Calculated properties

crystal; space group; method; result
KI(100) [Fm-3m]/K3AuO(110) [Pm-3m]; -; r2SCAN+rVV10; "interfacial work of separation 0.273 J/m^2; d_min (film–substrate) 2.66 Å; interfacial dipole energy 1.48 eV"
TcTi2O6; C2/m, monoclinic; r2SCAN meta-GGA; computed energy band gap 1.3 eV
Cu2AsSe2S; Cmc21; r2SCAN meta-GGA; "shortest As–S bond length 2.23 Å; shortest Cu–S bond length 2.23 Å; shortest Cu–Se bond length 2.37 Å"
RhNiSrSb2; P4/nmm, tetragonal; r2SCAN meta-GGA; V/N 21 Å^3/atom